Simulation summary

Q: What does PBEsol+DMFT give for V2W4C3N3 (P3m1) (on the lattice of Nb2W4C3N3)?
A: The electronic specific-heat coefficient γ is 7.91 mJ/(mol K²).

Task: estimate the r2SCAN result for Pt2Pd3Mg4 (P-3m1).
Answer: energy above the hull (EAH) 60 meV/atom, cohesive energy of the solid 4.10 eV atom⁻¹, total DOS at the Fermi energy 0.29 per eV per atom, unrenormalized Sommerfeld coefficient γ0 6.12 mJ/(mol K²), crystal density 9.59 g/cc and formation energy per atom including spin-orbit coupling -0.685 eV atom⁻¹

Task: estimate the r2SCAN result for Sc3As2 (Pnma).
Answer: CV at 50 K 25.5 J/(mol K), CV at 100 K 72.0 J/(mol K), CV at 200 K 107.0 J/(mol K), CV at 298 K 116.0 J/(mol K), CV at 600 K 122.5 J/(mol K) and CV at 1000 K 124.0 J/(mol K)

Task: estimate the r2SCAN result for Co5Y8 (P2_1/c).
Answer: energy above the hull (EAH) 42 meV/atom, cohesive energy of the solid 4.40 eV atom⁻¹, total DOS at the Fermi energy 0.76 per eV per atom, unrenormalized Sommerfeld coefficient γ0 23.3 mJ/(mol K²) and crystal density 5.38 g/cc

Q: What does r2SCAN give for Zn2Au4Mg3 (C2/m)?
A: The energy above the hull (EAH) is 68 meV/atom, the cohesive energy of the solid is 2.83 eV atom⁻¹, the total DOS at the Fermi energy is 0.26 per eV per atom, the unrenormalized Sommerfeld coefficient γ0 is 5.58 mJ/(mol K²), the crystal density is 10.86 g/cc and the formation energy per atom including spin-orbit coupling is -0.418 eV atom⁻¹.

Task: estimate the r2SCAN result for SnY2Ge2 (P4/mbm).
Answer: energy above the hull (EAH) 27 meV/atom, cohesive energy of the solid 4.63 eV atom⁻¹, total DOS at the Fermi energy 0.38 per eV per atom, unrenormalized Sommerfeld coefficient γ0 4.50 mJ/(mol K²), crystal density 6.31 g/cc and formation energy per atom including spin-orbit coupling -0.773 eV atom⁻¹

Task: estimate the r2SCAN result for ZnPd2Ba (Pmmn).
Answer: energy above the hull (EAH) 43 meV/atom, cohesive energy of the solid 3.52 eV atom⁻¹, total DOS at the Fermi energy 0.39 per eV per atom, unrenormalized Sommerfeld coefficient γ0 3.68 mJ/(mol K²) and crystal density 7.35 g/cc

Task: estimate the r2SCAN result for CaAuGa (P-6m2).
Answer: energy above the hull (EAH) 30 meV/atom, cohesive energy of the solid 3.53 eV atom⁻¹, total DOS at the Fermi energy 0.42 per eV per atom, unrenormalized Sommerfeld coefficient γ0 2.94 mJ/(mol K²), crystal density 7.78 g/cc and formation energy per atom including spin-orbit coupling -0.762 eV atom⁻¹

Q: What does r2SCAN give for Ir2Mg2B (Cmmm)?
A: The energy above the hull (EAH) is 44 meV/atom, the cohesive energy of the solid is 5.30 eV atom⁻¹, the total DOS at the Fermi energy is 0.15 per eV per atom, the unrenormalized Sommerfeld coefficient γ0 is 1.80 mJ/(mol K²), the crystal density is 10.3 g/cc and the formation energy per atom including spin-orbit coupling is -0.504 eV atom⁻¹.

Q: What does PBEsol+DMFT give for CaCuO2 (P4/mmm) (+1.6% biaxial strain in the (110) plane)?
A: The electronic specific-heat coefficient γ is 3.832 mJ/(mol K²).

Q: What does a learned potential, harmonic, on a structure that the potential relaxed and DFT didn't give for MgTe (P6422)?
A: The MLIP ratio of the top to the bottom of the first phonon gap (1 if gapless) is 1.11, the zero-point vibrational energy (ZPVE) from a machine-learning interatomic potential is 28.2 meV/atom and the vibrational contribution to the entropy at T = 298 K (ML potential) is 77.4 J/(mol K).
Experimentally, MgTe (hexagonal, P63mc) has a standard entropy of 74.5 J/(mol K) (298 K).

Q: What does r2SCAN give for Ca10Sr2Ba (Fmmm)?
A: The energy above the hull (EAH) is 90 meV/atom, the cohesive energy of the solid is 1.95 eV atom⁻¹, the total DOS at the Fermi energy is 0.95 per eV per atom, the unrenormalized Sommerfeld coefficient γ0 is 29.2 mJ/(mol K²) and the crystal density is 1.84 g/cc.

Q: What does r2SCAN, harmonic give for BaZn (Pm-3m)?
A: The upper-to-lower edge frequency ratio of the lowest phonon band gap (r2SCAN, 1 if no gap) is 1, the r2SCAN zero-point vibrational energy is 12.8 meV/atom and the r2SCAN vibrational entropy at 298 K is 107.2 J/(mol K).

Q: What does r2SCAN give for SnFe2P (Pmmn)?
A: The energy above the hull (EAH) is 79 meV/atom, the cohesive energy of the solid is 4.16 eV atom⁻¹, the total DOS at the Fermi energy is 0.48 per eV per atom, the unrenormalized Sommerfeld coefficient γ0 is 4.52 mJ/(mol K²), the crystal density is 7.27 g/cc and the formation energy per atom including spin-orbit coupling is -0.165 eV atom⁻¹.

Q: What does r2SCAN give for ordered Ta0.25Nb0.75Mn (P4/mmm)?
A: The cohesive energy of the solid is 5.04 eV atom⁻¹, the total DOS at the Fermi energy is 0.29 per eV per atom, the unrenormalized Sommerfeld coefficient γ0 is 1.36 mJ/(mol K²), the crystal density is 9.95 g/cc and the formation energy per atom including spin-orbit coupling is -0.021 eV atom⁻¹.

Task: estimate the r2SCAN result for HfSc3GeSi7 (Pmm2).
Answer: energy above the hull (EAH) 52 meV/atom, cohesive energy of the solid 5.11 eV atom⁻¹, total DOS at the Fermi energy 0.29 per eV per atom, unrenormalized Sommerfeld coefficient γ0 8.3 mJ/(mol K²), crystal density 4.80 g/cc and formation energy per atom including spin-orbit coupling -0.530 eV atom⁻¹

Q: What does a learned potential, harmonic, at constant volume, on a structure that the potential relaxed and DFT didn't give for Be4Li7NaF16 (P2/m) (element: Li)?
A: The MLIP harmonic CV(298 K) is 521 J/(mol K).

Task: estimate the PBEsol+DMFT result for a (001) film of Pd2Ni (about 12 Å thick ({110} on the underlying cubic axes), with Pt for the outermost Pd).
Answer: electronic specific-heat coefficient γ 27.597 mJ/(mol K²)

Q: What does r2SCAN give for FeV2 (I4/mmm)?
A: The energy above the hull (EAH) is 2 meV/atom, the cohesive energy of the solid is 4.76 eV atom⁻¹, the total DOS at the Fermi energy is 0.67 per eV per atom, the unrenormalized Sommerfeld coefficient γ0 is 4.74 mJ/(mol K²) and the crystal density is 6.81 g/cc.

Q: What does r2SCAN give for Ag5Mg (Cmmm)?
A: The energy above the hull (EAH) is 1 meV/atom, the cohesive energy of the solid is 2.76 eV atom⁻¹, the total DOS at the Fermi energy is 0.27 per eV per atom, the unrenormalized Sommerfeld coefficient γ0 is 3.84 mJ/(mol K²) and the crystal density is 8.98 g/cc.

Task: estimate the r2SCAN result for Ti3Ni2Rh2 (C2/m).
Answer: energy above the hull (EAH) 84 meV/atom, cohesive energy of the solid 5.47 eV atom⁻¹, total DOS at the Fermi energy 0.74 per eV per atom, unrenormalized Sommerfeld coefficient γ0 12.18 mJ/(mol K²) and crystal density 8.11 g/cc

Q: What does r2SCAN give for Zn9Pd3La (C2/m)?
A: The energy above the hull (EAH) is 68 meV/atom, the cohesive energy of the solid is 2.67 eV atom⁻¹, the total DOS at the Fermi energy is 0.46 per eV per atom, the unrenormalized Sommerfeld coefficient γ0 is 14.0 mJ/(mol K²) and the crystal density is 8.31 g/cc.

Task: estimate the PET-OMAD-S (machine-learned potential) result for Sc6AlSnC2 (Fm-3m).
Answer: αV/3 (300 K) 7.494 ppm/K, Grüneisen parameter at 300 K 1.140, constant-pressure heat capacity at 300 K 215.5 J/(mol K) and entropy at 298.15 K 240.9 J/(mol K)

Q: What does PBEsol+DMFT give for Cu3NiCo (Imm2) (applied [001]–[010] shear of +5.4%)?
A: The electronic specific-heat coefficient γ is 55.65 mJ/(mol K²).

Task: estimate the r2SCAN result for AuRuSc2 (P4/mmm).
Answer: energy above the hull (EAH) 0.0 meV/atom, cohesive energy of the solid 5.24 eV atom⁻¹, total DOS at the Fermi energy 0.51 per eV per atom, unrenormalized Sommerfeld coefficient γ0 4.80 mJ/(mol K²), crystal density 9.06 g/cc and formation energy per atom including spin-orbit coupling -0.811 eV atom⁻¹

Task: estimate the PBEsol+DMFT result for Au3Co2Ti3 (P-62m) (at p = 8 GPa).
Answer: electronic specific-heat coefficient γ 19.360 mJ/(mol K²)

Q: What does r2SCAN+rVV10 give for amorphous Al80Si20 oxynitride with 50% N (remark: a learned potential made the glass)?
A: The phonon entropy Sph (T = 300 K) is 1.46 k_B per atom and the zero-point energy (ZPE) is 96.6 meV/atom.

Q: What does r2SCAN give for Sc4MgPdAl2 (R-3m)?
A: The energy above the hull (EAH) is 20 meV/atom, the cohesive energy of the solid is 4.13 eV atom⁻¹, the total DOS at the Fermi energy is 0.44 per eV per atom, the unrenormalized Sommerfeld coefficient γ0 is 8.32 mJ/(mol K²) and the crystal density is 3.81 g/cc.

Q: What does r2SCAN give for CaLaMgIn (F-43m)?
A: The energy above the hull (EAH) is 35 meV/atom, the cohesive energy of the solid is 2.95 eV atom⁻¹, the total DOS at the Fermi energy is 0.41 per eV per atom, the unrenormalized Sommerfeld coefficient γ0 is 3.84 mJ/(mol K²) and the crystal density is 4.39 g/cc.

Task: estimate the PBEsol+DMFT result for the (11-20) surface of Ni2Cu2Al3 (R3m) (4.0 Å film).
Answer: electronic specific-heat coefficient γ 21.574 mJ/(mol K²)

Q: What does r2SCAN give for W3Zr2Si4 (P2_1/c)?
A: The energy above the hull (EAH) is 13 meV/atom, the cohesive energy of the solid is 6.55 eV atom⁻¹, the total DOS at the Fermi energy is 0.52 per eV per atom, the unrenormalized Sommerfeld coefficient γ0 is 11.16 mJ/(mol K²), the crystal density is 10.01 g/cc and the formation energy per atom including spin-orbit coupling is -0.543 eV atom⁻¹.

Task: estimate the PBEsol+DMFT result for Co2RhSc3 (I4/mmm) (ordered, space group I4/mmm, 67% unlike pairs).
Answer: electronic specific-heat coefficient γ 8.766 mJ/(mol K²)